At the MS0 level, Cd3Hg2S5 in R3m (-1% uniaxial strain along [0001]) shows an energy difference ΔE with respect to the unstrained lattice of 0.671 meV/atom and a longitudinal stress in uniaxial tension (+) or compression (−) of -0.653 GPa.
At the BLYP level, BaSiN2 in I-42d, tetragonal (+2.4% biaxial strain in the (110) plane) shows an energy difference ΔE with respect to the unstrained lattice of 7.529 meV/atom and a ⟨σ_∥⟩ (tension positive) of 3.185 GPa.
According to PET-OMat-S (machine-learned potential), LiNi2P2 in I4/mmm (+3% biaxial strain in the (001) plane) has an energy difference ΔE with respect to the unstrained lattice of 13.82 meV/atom and a ⟨σ_∥⟩ (tension positive) of 5.566 GPa.
According to r2SCAN meta-GGA, cubic TiS2 in Fd-3m (+3.38% shear strain between [001] and [110]) has an energy difference ΔE with respect to the unstrained lattice of 2.925 meV/atom and a shear stress τ of 1.448 GPa.
At the vdW-DF-C09 level, delafossite AgGaO2 in R-3m, rhombohedral (-1% biaxial strain in the (0001) plane) shows an energy difference ΔE with respect to the unstrained lattice of 2.362 meV/atom and a ⟨σ_∥⟩ (tension positive) of -3.116 GPa.
At the DFT (PBEsol) level, alpha-quartz SiO2 in P3_221, trigonal (+4.5% shear strain between [1-100] and [0001]) shows an energy difference ΔE with respect to the unstrained lattice of 4.551 meV/atom and a shear stress τ of 2.565 GPa.
At the BEEF-vdW level, SnSb2Te4 in R-3m, rhombohedral (+2.4% biaxial strain in the (0001) plane) shows an energy difference ΔE with respect to the unstrained lattice of 7.221 meV/atom and a ⟨σ_∥⟩ (tension positive) of 1.349 GPa.
According to PBEsol+D3, delafossite AgAlO2 in R-3m, rhombohedral (+3% shear strain between [0001] and [11-20]) has an energy difference ΔE with respect to the unstrained lattice of 0.098 meV/atom and a shear stress τ of 0.102 GPa.
At the DFT (PBEsol) level, In3GaP3As in Pm, monoclinic (-2.25% biaxial strain in the (001) plane) shows an energy difference ΔE with respect to the unstrained lattice of 10.41 meV/atom and a ⟨σ_∥⟩ (tension positive) of -3.042 GPa.
At the r2SCAN meta-GGA level, Ti3MoAl2 in P-3m1, trigonal (+0.75% uniaxial strain along [0001]) shows an energy difference ΔE with respect to the unstrained lattice of 0.575 meV/atom and a longitudinal stress in uniaxial tension (+) or compression (−) of 1.876 GPa.
At the r2SCAN+rVV10 level, SnGe3SeTe3 in Pm (-1.5% biaxial strain in the (001) plane, other dimensions held) shows an energy difference ΔE with respect to the unstrained lattice of 3.346 meV/atom and a ⟨σ_∥⟩ (tension positive) of -1.296 GPa.
According to vdW-DF2, TaNbAs2 in Imm2 (+2.4% biaxial strain in the (001) plane) has an energy difference ΔE with respect to the unstrained lattice of 16.29 meV/atom and a ⟨σ_∥⟩ (tension positive) of 5.682 GPa.
At the r2SCAN meta-GGA level, Cs4Tl4Te4SeS in P-1, triclinic (-2.25% biaxial strain in the (001) plane, other dimensions held) shows an energy difference ΔE with respect to the unstrained lattice of 5.396 meV/atom and a ⟨σ_∥⟩ (tension positive) of -0.903 GPa.
At the r2SCAN+D3(BJ) level, Hf4TiS6Se4 in P3m1, trigonal (+1% uniaxial strain along [1-100], other dimensions held) shows an energy difference ΔE with respect to the unstrained lattice of 0.990 meV/atom and a longitudinal stress in uniaxial tension (+) or compression (−) of 1.375 GPa.
At the MACE-MPA-0 (machine-learned potential) level, MoCo2NiSi5 in Cm, monoclinic (+0.5% uniaxial strain along [001]) shows an energy difference ΔE with respect to the unstrained lattice of 0.158 meV/atom and a longitudinal stress in uniaxial tension (+) or compression (−) of 0.744 GPa.
At the PET-OMat-S+D3(BJ) (machine-learned potential) level, GaAlSe3 in Cmc2_1, orthorhombic (+1% uniaxial strain along [001]) shows an energy difference ΔE with respect to the unstrained lattice of 0.735 meV/atom and a longitudinal stress in uniaxial tension (+) or compression (−) of 1.010 GPa.